Simulation summary

r2SCAN meta-GGA gives Nd2CrO4 (I4/mmm) a ρ$_{calc}$ of 6.88 g cm⁻³ and a signed distance to the hull of all other phases (positive above) of 74 meV atom⁻¹.
r2SCAN meta-GGA gives MnCrS2 (C2/m) a calculated bandgap energy of 0.00 eV.